Within r²SCAN, V5MoRh2 (space group Amm2) is found to have an energy above hull (E$_{hull}$) of 48 meV/atom, an atomisation energy per atom of 5.27 eV atom⁻¹, a DOS at the Fermi level of 0.93 per eV per atom, a band value of the electronic specific heat coefficient of 17.52 mJ/(mol K²) and a theoretical density of 8.50 g/cm3.
Within r²SCAN, Zr$_{9}$Mo$_{4}$Pd (space group P6$_{3}$/mmc) is found to have an energy above hull (E$_{hull}$) of 15 meV/atom, an atomisation energy per atom of 5.71 eV atom⁻¹, a DOS at the Fermi level of 1.01 per eV per atom, a band value of the electronic specific heat coefficient of 33.3 mJ/(mol K²) and a theoretical density of 7.52 g/cm3.
Ca$_{6}$Pt$_{5}$Ag (space group Cmmm) was studied in r²SCAN, where its energy above hull (E$_{hull}$) equals 37 meV/atom, its atomisation energy per atom equals 4.49 eV atom⁻¹, its DOS at the Fermi level equals 0.17 per eV per atom, its band value of the electronic specific heat coefficient equals 4.8 mJ/(mol K²), its theoretical density equals 8.57 g/cm3 and its DFT+SOC formation energy equals -0.789 eV atom⁻¹.
Within r2SCAN+rVV10, Ba$_{6}$RhF (space group C2/m) is found to have an energy above hull (E$_{hull}$) of 83 meV/atom, an atomisation energy per atom of 3.34 eV atom⁻¹, a DOS at the Fermi level of 0.68 per eV per atom, a band value of the electronic specific heat coefficient of 12.88 mJ/(mol K²) and a theoretical density of 4.33 g/cm3.
SnV$_{6}$O$_{12}$ (space group R$\bar{3}$) was studied in r2SCAN+U, where its energy above hull (E$_{hull}$) equals 61 meV/atom, its DOS at the Fermi level equals 0.25 per eV per atom, its band value of the electronic specific heat coefficient equals 11.2 mJ/(mol K²), its theoretical density equals 5.36 g/cm3 and its DFT+SOC formation energy equals -2.370 eV atom⁻¹.
Within r²SCAN, KCa2Fe4As4F2 (space group I4/mmm) is found to have an energy above hull (E$_{hull}$) of 18 meV/atom, an atomisation energy per atom of 4.21 eV atom⁻¹, a DOS at the Fermi level of 0.41 per eV per atom, a band value of the electronic specific heat coefficient of 12.5 mJ/(mol K²) and a theoretical density of 4.73 g/cm3.
Within r2SCAN+rVV10, YPuTe2 (space group R-3m) is found to have an energy above hull (E$_{hull}$) of 0.0 meV/atom, an atomisation energy per atom of 4.80 eV atom⁻¹, a DOS at the Fermi level of 0.64 per eV per atom, a band value of the electronic specific heat coefficient of 6.00 mJ/(mol K²), a theoretical density of 8.12 g/cm3 and a DFT+SOC formation energy of -1.477 eV atom⁻¹.
Within r²SCAN, La3Mg2 (space group I4/mmm) is found to have an energy above hull (E$_{hull}$) of 11 meV/atom, an atomisation energy per atom of 3.14 eV atom⁻¹, a DOS at the Fermi level of 0.93 per eV per atom, a band value of the electronic specific heat coefficient of 11.00 mJ/(mol K²) and a theoretical density of 4.68 g/cm3.